Calculated properties

We ran PET-OMAD, anharmonic (SCPH), static frequency at 300 K (on a structure that the potential relaxed and DFT didn't) on HgPbF4 [R-3m] (temperature: 300) and found that its static frequency of the lowest optical mode at Γ at 300 K by SCPH in a learned potential is 47 cm⁻¹.

We ran PET-MAD, anharmonic (SCPH), static frequency at 300 K, on a structure that the potential relaxed and DFT didn't on HfRbFrF6 [Cm] (temperature: 300) and found that its static frequency of the lowest optical mode at Γ at 300 K by SCPH in a learned potential is 22 cm⁻¹.

We ran PET-OMAD, anharmonic (SCPH), static frequency at 300 K (on a structure that the potential relaxed and DFT didn't) on HgCu2CaCl6 [R-3] (temperature: 300) and found that its static frequency of the lowest optical mode at Γ at 300 K by SCPH in a learned potential is 38 cm⁻¹.